Computed values

Compound & Symmetry & Theory & Result \\
\hline
Ti$_{8}$IrPd$_{3}$ & P4/mmm, #123 & DFT-r2SCAN & average Bader charge of Ir -1.82 e; average Bader charge of Pd -1.48 e \\
BaRh$_{2}$Ge$_{2}$ & P2$_{1}$/c, #14 & DFT-r2SCAN & average Bader charge of Ba 1.33 e; average Bader charge of Rh -0.70 e; average Bader charge of Ge 0.04 e \\
high-temperature trithallium lead pentabromide & - & r2SCAN+rVV10 & average Bader charge of Tl 0.68 e; average Bader charge of Pb 1.20 e; average Bader charge of Br -0.65 e \\
barium fluorosilicate (BaSiF$_{6}$) & R$\bar{3}$m, #166 & DFT-r2SCAN & average Bader charge of Ba 1.81 e; average Bader charge of Si 3.41 e; average Bader charge of F -0.87 e \\
Ni$_{2}$InSn$_{2}$ & Pmmn, #59 & DFT-r2SCAN & average Bader charge of Ni -0.41 e; average Bader charge of In 0.40 e; average Bader charge of Sn 0.22 e \\
Rb$_{2}$MgMnH$_{6}$ & P$\bar{3}$m1, #164 & DFT-r2SCAN & average Bader charge of Rb 0.80 e; average Bader charge of Mg 1.63 e; average Bader charge of Mn 0.62 e; average Bader charge of H -0.64 e \\
CaRuIrAs$_{2}$ & I$\bar{4}$m2, #119 & DFT-r2SCAN & average Bader charge of Ca 1.47 e; average Bader charge of Ru -0.18 e; average Bader charge of Ir -0.69 e; average Bader charge of As -0.30 e \\
ZrCoIrAl & F$\bar{4}$3m, #216 & DFT-r2SCAN & average Bader charge of Zr 1.65 e; average Bader charge of Co -0.57 e; average Bader charge of Ir -2.78 e; average Bader charge of Al 1.70 e \\
YSe2Cl2 & C2/m & r2SCAN+rVV10 & average Bader charge of Y 2.07 e; average Bader charge of Se -0.30 e; average Bader charge of Cl -0.74 e \\
NbVSi$_{2}$As$_{2}$ & P4mm, #99 & DFT-r2SCAN & average Bader charge of Nb 1.14 e; average Bader charge of V 1.04 e; average Bader charge of Si -0.38 e; average Bader charge of As -0.71 e \\
V$_{6}$IrAl & Amm2, #38 & DFT-r2SCAN & average Bader charge of V 0.39 e; average Bader charge of Ir -2.49 e; average Bader charge of Al 0.17 e \\
Mo$_{6}$O$_{11}$ & P$\bar{1}$, #2 & r2SCAN+U & average Bader charge of Mo 2.22 e; average Bader charge of O -1.21 e \\
V$_{12}$Al$_{3}$Sb & Pmmm, #47 & DFT-r2SCAN & average Bader charge of V 0.21 e; average Bader charge of Al -0.35 e; average Bader charge of Sb -1.42 e \\
KIBr & C2/m, #12 & r2SCAN+rVV10 & average Bader charge of K 0.84 e; average Bader charge of I -0.11 e; average Bader charge of Br -0.73 e \\
MoRh$_{4}$Pt$_{2}$ & P1, #1 & DFT-r2SCAN & average Bader charge of Mo 1.16 e; average Bader charge of Rh -0.06 e; average Bader charge of Pt -0.45 e \\
Y$_{2}$ScSn$_{2}$ & P4/mbm, #127 & DFT-r2SCAN & average Bader charge of Y 1.49 e; average Bader charge of Sc 0.96 e; average Bader charge of Sn -1.97 e \\
BaFe$_{2}$C$_{2}$ & I4/mmm, #139 & DFT-r2SCAN & average Bader charge of Ba 1.22 e; average Bader charge of Fe 0.71 e; average Bader charge of C -1.32 e \\
NiBi$_{3}$ & P2$_{1}$/m, #11 & r2SCAN+rVV10 & average Bader charge of Ni -0.29 e; average Bader charge of Bi 0.10 e \\
Y$_{3}$ScCu$_{2}$ & Pmc2$_{1}$, #26 & DFT-r2SCAN & average Bader charge of Y 1.13 e; average Bader charge of Sc 1.16 e; average Bader charge of Cu -2.27 e \\
HfNbAs$_{2}$Te$_{2}$ & Imm2, #44 & DFT-r2SCAN & average Bader charge of Hf 1.71 e; average Bader charge of Nb 1.29 e; average Bader charge of As -0.80 e; average Bader charge of Te -0.70 e \\
K$_{2}$TiTe$_{2}$Se & P$\bar{1}$, #2 & r2SCAN+rVV10 & average Bader charge of K 0.81 e; average Bader charge of Ti 1.57 e; average Bader charge of Te -1.06 e; average Bader charge of Se -1.08 e \\
bismuth fluoride (BiF$_{3}$) & P$\bar{3}$c1, #165 & DFT-r2SCAN & average Bader charge of Bi 2.32 e; average Bader charge of F -0.77 e \\
SrAm2Se4 & I-42d & r2SCAN+rVV10 & average Bader charge of Sr 1.47 e; average Bader charge of Am 1.61 e; average Bader charge of Se -1.17 e \\
La4NiRu2 & Fdd2 & DFT-r2SCAN & average Bader charge of La 1.10 e; average Bader charge of Ni -1.22 e; average Bader charge of Ru -1.59 e \\